First-principles data

scandium(III) sulfide (001) grown on K2Pt (110) was studied in r2SCAN+rVV10, where its separation work equals 1.17 J/m², its minimum distance across the interface d_min equals 2.51 Å and its interfacial dipole energy equals 2.32 eV.